Simulation summary

formula	space group	theory	result
orthorhombic SrSbF5	Pbcm, orthorhombic	r2SCAN	unit cell volume 433.2 Å³; number of atoms in the cell 28
monoclinic Y3LaTe4F4	P2/m, monoclinic	PBEsol	unit cell volume (Z = 1) 293.7 Å³; volume per atom 24.48 Å³